DFT results

compound & space group & theory & remark & result \\
\hline
Pb$_4$CdSe$_5$ & No. 139 & revTPSS & - & unit cell volume (20 atoms) 558.7 Å³ \\
MgGeTl$_2$In$_2$O$_8$ & No. 8 & SevenNet-0 (machine-learned potential) & - & cell volume V 418.0 Å³; number of atoms in the cell 28 \\
rutile VO$_2$ & - & PET-OMat-S (machine-learned potential) & doubtful: it relaxed to a cell whose proportions differ from the given one's by over 8% & volume of the unit cell 61.81 Å³; number of formula units Z 2 \\
Rb3Cu2I5 & Immm & PBEsol & - & volume of the conventional unit cell (Z = 2) 706.4 Å³ \\
Al$_3$InN$_2$PAs & No. 8 & PBEsol & - & conventional cell volume 261.5 Å³; number of formula units Z 2 \\
ordered Sc$_{0.5}$In$_{0.5}$N & No. 156 & rev-vdW-DF2 & - & unit cell volume 60.79 Å³; number of atoms in the cell 4 \\
SnC2N4 & Pn-3m & PET-MAD-S 1.6 (machine-learned potential) & - & conventional cell volume 388.7 Å³; number of formula units Z 2 \\
TaSiC$_2$ & No. 156 & PBEsol & - & cell volume V (12 atoms) 145.5 Å³; volume per atom 12.13 Å³ \\
HgZnCr$_2$O$_8$ & No. 12 & r2SCAN & - & unit-cell volume 321.8 Å³; number of atoms in the cell 24; volume per atom 13.41 Å³ \\
ZnO & No. 160 & r2SCAN & - & unit cell volume (hexagonal axes, 18 atoms) 213.9 Å³ \\
ScTe & No. 225 & r2SCAN+SOC & - & unit-cell volume 204.0 Å³; number of atoms in the cell 8 \\
Sr$_3$P$_4$ & No. 43 & MACE-MPA-0 (machine-learned potential) & - & volume of the unit cell 1463 Å³; number of formula units Z 8; volume per atom 26.12 Å³ \\
MgZrSb & No. 129 & LDA & - & unit cell volume 134.0 Å³; number of formula units Z 2 \\
TaNb$_2$Mo & No. 139 & r2SCAN & - & unit-cell volume (Z = 4) 277.1 Å³ \\
MgSi2O5 & Cmcm & MACE-MPA-0 (machine-learned potential) & - & unit cell volume (Z = 4) 314.2 Å³ \\
Pb$_2$SiO$_4$ & No. 5 & r2SCAN+rVV10 & - & unit cell volume (14 atoms) 270.3 Å³ \\
ilmenite-type ZnSnO$_3$ & - & r2SCAN+D3(BJ)-ATM & - & unit cell volume (hexagonal axes, Z = 6) 339.7 Å³ \\
YScCu$_2$Te$_4$ & No. 10 & r2SCAN & - & unit cell volume 218.9 Å³; number of atoms in the cell 8 \\
W$_3$MoO$_{12}$ & No. 107 & HSE06 & - & unit cell volume 445.3 Å³; number of formula units Z 2 \\
Cs$_2$LiGaCl$_6$ & No. 164 & r2SCAN & - & unit cell volume 276.3 Å³; number of formula units Z 1 \\
CaZn$_2$Bi$_2$ & No. 12 & HSE12s & - & unit-cell volume (Z = 2) 278.6 Å³; volume per atom 27.86 Å³ \\
SrAgTeBr & No. 129 & PBEsol & - & unit-cell volume 216.1 Å³; number of atoms in the cell 8 \\
CsNaHgSe$_2$ & No. 119 & PBEsol & - & volume of the unit cell 295.8 Å³; number of atoms in the cell 10 \\
LaRh$_2$B$_2$O & No. 139 & r2SCAN-L & - & volume of the conventional unit cell (Z = 2) 153.8 Å³ \\